{"formula": "CoAsO4", "sg": "Pmn21", "xc": "r2SCAN+U", "volume of the conventional unit cell [Å³]": 130.8, "number of formula units Z": 2}
{"formula": "CuAl2-type NiTa₂", "xc": "PET-OMat-S (machine-learned potential)", "cell volume V [Å³]": 187.5, "number of atoms in the cell": 12}
{"formula": "orthorhombic W₂V₃", "sg": "Fmmm, #69", "xc": "HSEsol", "volume of the unit cell [Å³]": 275.0, "number of atoms in the cell": 20}
{"formula": "orthorhombic InNbTi₂", "sg": "Cmcm, #63", "xc": "DFT-PBEsol", "cell volume V (16 atoms) [Å³]": 281.1}
{"formula": "monoclinic V₄TaZr", "sg": "Cm, #8", "xc": "DFT-PBEsol", "unit cell volume [Å³]": 732.0, "number of formula units Z": 8}
{"formula": "tetragonal AgPd₂W", "sg": "P4/mmm, #123", "xc": "DFT-HSE06", "unit cell volume [Å³]": 62.08, "number of formula units Z": 1}
{"formula": "rhombohedral TiNiF₆", "sg": "R3̄, #148", "xc": "r2SCAN+rVV10", "unit cell volume (hexagonal axes, Z = 3) [Å³]": 284.6}
{"formula": "orthorhombic Ni₂·H₂O", "sg": "Cmm2, #35", "xc": "r2SCAN+rVV10", "cell volume V (Z = 32) [Å³]": 1291}